BaSrCdTeO6 (Cm) was studied in GGA-PBEsol, where its CBM effective mass equals 0.36 m_0.
Within r²SCAN+D3(BJ), In3GaTe2S2 (Cm) is found to have a reciprocal of the direction-averaged inverse hole effective mass of 0.397 m_0 and a Γ-point frequency of the computational cell's topmost phonon branch of 297.5 cm⁻¹.
Within r²SCAN, Ta10Ge6B (P-31m) is found to have a lightness (L*) of 78, an a* of -1, a CIELAB b* of 7 and a C* (CIELAB color) of 7.
Within GGA-PBEsol, Hf3Zr6Ti3Fe2Se4 (P31m) is found to have an atomic volume of 17.8 Å3/atom.
Within r²SCAN, CoRh2 (Cm) is found to have a net spin moment of 1.10 μB/atom.
Within r²SCAN, Ba2Sn8Bi (P-1) is found to have an electric field gradient V_zz at Ba of 3.21 ×10²¹ V/m², a η_Q(Ba) of 0.46, a Ba quadrupolar coupling magnitude of 18.3 MHz, a highest Ba NQR frequency of 9.48 MHz, an electric field gradient V_zz at Bi of -68.6 ×10²¹ V/m² and a η_Q(Bi) of 0.21.
Within r²SCAN with the coupling to phonons, Ti3B2N2 (R-3m) is found to have a linear specific heat coefficient at the r2SCAN level of 5.12 mJ/(mol K²).
CdSnAsSb (R3m) (uniaxial strain ∥ [0001]: +3%) was studied in r²SCAN, where its lattice constant a equals 4.455 angstrom, its c-axis length equals 22.56 angstrom, its calculated density equals 5.496 g/cm3, its mean nearest-neighbor separation equals 2.673 angstrom, its minimum first-shell coordination distance d_min of As equals 2.592 angstrom and its longest As bond length in the first coordination shell equals 2.625 angstrom.
Tl2MnSnSe4 (I-42m) was studied in r²SCAN with spin–orbit coupling, where its magnetocrystalline anisotropy energy per unit volume equals 0.017 MJ/m³ and its magnetocrystalline anisotropy energy equals 0.023 meV per magnetic atom.
V2PtC (P6_3/mmc) was studied in r²SCAN, where its heat of formation equals -0.64 eV per atom.
Within r²SCAN, Ca2AgZn5 (Cmcm) is found to have a 3d-projected local density of states at the Fermi level per eV per calcium atom of 0.61, a 4d-projected local density of states at the Fermi level per eV per silver atom of 0.030 and a 3d-projected local density of states at the Fermi level per eV per zinc atom of 0.006.
Nb5Sn (C2/m) was studied in r²SCAN, where its atomic volume equals 18.5 Å3/atom.
ScMgIn (P6_3/mmc) was studied in r²SCAN, where its Mg quadrupolar coupling magnitude equals 0.233 MHz, its highest Mg NQR frequency equals 0.070 MHz, its electric field gradient V_zz at In equals -3.41 ×10²¹ V/m², its η_Q(In) equals 0.00, its In quadrupolar coupling magnitude equals 63.6 MHz and its highest In NQR frequency equals 10.6 MHz.
Within LDA, FeGaAl (Pmmm) is found to have an atomic volume of 14.3 Å3/atom.
SnHg2STe2 (P-3m1) was studied in GGA-PBEsol, where its heat of formation equals -0.13 eV per atom.
NiAs-type nickel bismuthide(0001) surface (top layer a half layer of Ni, then Bi) was studied in r²SCAN, where its perpendicular relaxation of the outermost nickel atoms away from the slab's central plane equals -0.39 angstrom.